Within HSE06, Co2HfSi2 (I4/mmm) (+3.6% [100]/[001] shear strain) is found to have a min. optical phonon freq. at Γ (imag. as negative) of 131.9 1/cm.

ZnBeTe2 (Pna21) was studied in r2SCAN shifted to the HSE06 gap with spin–orbit coupling, where its calculated absorption onset relative to the band gap equals 0.72 eV, its lowest photon energy with direct absorption coefficient α_dir ≥ 10 μm⁻¹ equals 3.70 eV, its absorption coefficient at 589 nm from direct transitions equals 0.00 per μm and its ideal PCE at 0.5 μm absorber thickness (direct transitions only) equals 2.6 %.

Hf3N4 (C2/m) was studied in AM05 (remark: doubtful: it includes the strain energy of another functional's geometry), where its formation energy equals -1.93 eV/atom.

Within r2SCAN+rVV10 with HSE06 band edges, a substitutional Sb impurity at the Te site in B8 magnesium telluride is found to have an unpaired electron count at charge +2 of 1, an unpaired electron count at charge 0 of 1 and an unpaired electron count at charge -1 of 0.00.

Within r2SCAN, Al6C3N2 (R-3m) is found to have a percent expansion of the a axis for 1% volume expansion of 0.34 and an axial strain εc (%) at a volume strain of 1% of 0.32.

Within r2SCAN, CoIr6Pt (C2/m) is found to have a volume magnetization μ0M of 0.26 T and a spin polarization ratio at the Fermi level of -4 %.

Within r2SCAN+rVV10, Mg(OH)2/SnS2 bilayer (remark: unreliable, as it has next to no gap) is found to have a binding energy Eb of 12.6 meV/Å^2 and an interlayer distance of 2.50 Å.

YGe2 (I41/amd) was studied in WC, where its D(E) averaged from about 0.2 eV below to about 0.2 eV above EF equals 0.345 states/eV per atom.

A substitutional F impurity at the Te site in HgBeTe2 (I-42d) (in the growth regime where the defect forms most readily) was studied in r2SCAN+rVV10 with HSE06 band edges, where its charge-state +1 formation energy (EF at the VB maximum) equals 1.33 eV, its charge-state 0 formation energy (EF at the VB maximum) equals 2.43 eV, its charge-state -1 formation energy (EF at the VB maximum) equals 2.68 eV, its charge-state -2 formation energy (EF at the VB maximum) equals 4.30 eV and its charge-state -3 formation energy (EF at the VB maximum) equals 5.45 eV.

Within r2SCAN, Na4Ga3Si3O12Br sodalite is found to have a Ga quadrupolar coupling constant CQ (absolute value) of 4.09 MHz, a highest zero-field quadrupole resonance frequency of the Ga nuclei of 2.04 MHz, a Vzz at the Si nucleus of 0.34 ×10²¹ V/m², a ηQ(Si) of 0.00, a Vzz at the O nucleus of 7.86 ×10²¹ V/m² and a ηQ(O) of 0.42.

Within r2SCAN+rVV10 with HSE06 band edges, a substitutional Sn impurity at the Sb site in SrCuSb (P63/mmc) is found to have a (0/-1) defect level above the top of the valence band of 0.01 eV and a (0/-1) defect level below the bottom of the conduction band of 0.40 eV.

Within r2SCAN, Au2ZnGa (C2/c) is found to have an orbital-resolved DOS at EF for Au 5d (eV⁻¹ per Au atom) of 0.067, an orbital-resolved DOS at EF for Zn 3d (eV⁻¹ per Zn atom) of 0.006, an orbital-resolved DOS at EF for Ga 4s (eV⁻¹ per Ga atom) of 0.11 and an orbital-resolved DOS at EF for Ga 4p (eV⁻¹ per Ga atom) of 0.34.

a TiAl (101)/BaTe (100) stack was studied in r2SCAN+rVV10 with HSE06 band edges (remark: this method failed a lab check: a barrier's change between two metals on one substrate), where its n-type barrier height equals 0.429 eV and its p-type barrier height equals 1.61 eV.

GdCrB4 (Pbam) was studied in r2SCAN+rVV10, where its shear modulus of elasticity equals 210 GPa and its elastic modulus (E) equals 468 GPa.

MgHg2S3 (Cm) (ordered Cm structure) was studied in PBEsol, where its photon energy at which the absorption coefficient reaches 10 μm⁻¹ equals 1.989 eV, its optical reflectance for 589 nm light equals 25.13 %, its optical constant n at 589 nm equals 2.902, its Im(ñ) at 589 nm equals 0.528, its optical constant n at 193 nm equals 2.234 and its Im(ñ) at 193 nm equals 1.479.

Within r2SCAN with HSE06 band edges, a Zn-on-Dy antisite in Dy2ZnS4 (Pnma) (4a site at (0, 0, 0)) is found to have a full width at half maximum of the emission band at 300 K for electron capture at charge 0 of 0.44 eV.

Measurements on In2O3 (Ia-3) find a = 10.117 Å (cubic bixbyite, single crystal, flux-grown) and a density of 7040 kg/m³, or 7.04 g/cm³ (cubic). bixbyite indium oxide was studied in r2SCAN, where its a equals 10.18 Å, its density ρ equals 6.995 g cm⁻³, its average distance from each atom to its closest neighbor equals 2.144 Å, its minimum distance from In to its nearest neighbors equals 2.139 Å and its d_max from In to its first coordination shell equals 2.233 Å.

InGaN2 (100) [wurtzite (11-20)]/c-BN (100) was studied in r2SCAN+rVV10 with HSE06 band edges, where its VBO (film − the substrate) equals -0.353 eV and its CBO (film − the substrate) equals -4.55 eV.

Hf2NbFe8Al (R3m) was studied in r2SCAN, where its Hf-site μ_spin magnitude (incl. SOC) equals 0.51 μB, its Nb-site μ_spin magnitude (incl. SOC) equals 0.85 μB and its net spin moment μS from a spin-orbit calculation equals 14.95 μB per formula unit.

Y3IrCu2Al3 (P-62m) was studied in r2SCAN (remark: metallic, and in good metals electrons carry most of the heat), where its κel at 300 K from the Wiedemann–Franz relation equals 7.7 W/m·K, its K/μ equals 2.70, its longitudinal sound velocity equals 4.68 km/s, its S-wave velocity VS equals 2.33 km/s, its mean acoustic wave velocity equals 2.62 km/s, its Debye characteristic temperature equals 290 K and its κph,min equals 0.72 W/m·K.

Within r2SCAN, HfTiPd4 (C2/m) is found to have an elastic stiffness C11 of 295 GPa, an elastic stiffness C12 of 137 GPa, an elastic stiffness C13 of 96.0 GPa, an elastic stiffness C22 of 253 GPa, an elastic stiffness C23 of 134 GPa and an elastic stiffness C33 of 294 GPa.

Within r2SCAN+rVV10, rubidium hexafluoroantimonate (R-3) is found to have a total magnetic moment per atom of 0.00 μ_B/atom.

Within LAK, PdAuNiSn2 (P3m1) (remark: doubtful: it includes the strain energy of another functional's geometry) is found to have a formation energy of -0.07 eV/atom.

Within r2SCAN+rVV10, Cs3NpPu3Te8 (R-3m) is found to have a Np-site μ_spin magnitude (incl. SOC) of 3.39 μB, a Pu-site μ_spin magnitude (incl. SOC) of 4.73 μB and a net spin moment μS from a spin-orbit calculation of 17.51 μB per formula unit.